crystal, symmetry, functional, S_1 exciton binding energy (BSE) [eV], first bright exciton energy above S_1 [meV], energy of the first non-dark singlet exciton relative to the lowest singlet [meV], total oscillator strength of the first bright excitonic transition [per nm³], polarization-maximized oscillator strength of the lowest bright excitonic transition [per nm³], E(S_1) − E(T_1) [meV]
Rb3YCl6, P42/m, the Bethe-Salpeter equation (on r2SCAN's bands), 1.882, 263, 168, 0.39, 1.2, 190.2